F₆InScSn in P3 by vdW-DF-C09 -> cell volume V (Z = 1) 141.7 Å³
C₂TaTi in R3̄m by PBE -> cell volume V (hexagonal axes) 128.9 Å³, number of formula units Z 3
GaInSSe in P3̄m1 by HSE06 -> cell volume V 226.3 Å³, number of formula units Z 2
C₃Mo₂Ta₂ in Cm by PBEsol -> cell volume V (14 atoms) 162.3 Å³
Ba₂O₆SbV in Fm3̄m by r2SCAN -> cell volume V (Z = 4) 531.1 Å³, volume per atom 13.28 Å³
As₄Hf₂Pd₄Zr in I4̄2m by r2SCAN+rVV10 -> cell volume V 437.7 Å³, number of atoms in the cell 22
CaYPd4Ga2 in P-6m2 by r2SCAN -> cell volume V 151.5 Å³, number of atoms in the cell 8
BiTi2NS2 in R-3m by r2SCAN -> cell volume V (hexagonal axes, 18 atoms) 304.4 Å³
Pt₂S₇SeSn₂ in Cm by PBE -> cell volume V (24 atoms) 560.0 Å³
As₂Cu₂O₂SSe in P4mm by r2SCAN+D3(BJ) -> cell volume V 111.3 Å³, number of atoms in the cell 8
niobium diselenide in Cmcm by r2SCAN+D3(BJ) -> cell volume V (Z = 4) 266.7 Å³
AlGaIn₂P₄ in I4̄ by PET-OMat-S (machine-learned potential) -> cell volume V (16 atoms) 374.8 Å³